At the MS0 level, Ta3Nb2Au in P4/mmm shows a cell volume V of 104.9 Å³ and a number of atoms in the cell of 6.
At the GGA-PBEsol level, VRu3B in Pm-3m, No. 221 shows a cell volume V of 62.87 Å³, a number of formula units Z of 1 and a volume per atom of 12.57 Å³.
According to r2SCAN0, Zn8HfTi7F48 in R-3, No. 148 has a cell volume V (hexagonal axes) of 2559 Å³, a number of formula units Z of 3 and a volume per atom of 13.33 Å³.
At the LDA level, TaNbWMo in F-43m, No. 216 shows a cell volume V of 256.6 Å³ and a number of atoms in the cell of 16.
At the PET-MAD-S 1.6 (machine-learned potential) level, TaSi3C4 in P3m1, No. 156 shows a cell volume V (8 atoms) of 90.28 Å³.
At the r2SCAN+D3(BJ)+SOC level, Hg4S3Te in Amm2, No. 38 shows a cell volume V (16 atoms) of 440.4 Å³.
At the r²SCAN level, α-disodium molybdate shows a cell volume V (Z = 8) of 740.9 Å³.
According to GGA-PBEsol, CoCu in Pmmn, No. 59 has a cell volume V (4 atoms) of 43.39 Å³.